Calculated properties

* In3CrO6 in R-3, at 600 K: r2SCAN+U frequency below which heat is carried (50%) 56 cm-1, frequency below which heat is carried (90%) 121 cm-1
* orthorhombic GeInY in Cmcm: DFT (r2SCAN) colour CIELAB (L*) 81, colour CIELAB (a*) 1, colour CIELAB (b*) 0.00, colour CIELAB (C*) 1
* monoclinic GeKLaS4 in P21: r2SCAN+rVV10 rms displacement at 298 K (Ge, a) 0.100 Å, rms displacement at 298 K (Ge, b) 0.108 Å, rms displacement at 298 K (Ge, c) 0.114 Å, rms displacement at 298 K (S, a) 0.120 Å, rms displacement at 298 K (S, b) 0.136 Å, rms displacement at 298 K (S, c) 0.120 Å
* Ca2MgAg3 in P63/mmc: DFT (r2SCAN) interband ε2 (0.5 eV) 126, interband ε2 (0.75 eV) 57, interband ε2 (1 eV) 29, interband ε2 (1.25 eV) 17, interband ε2 (1.5 eV) 13, interband ε2 (2 eV) 5.0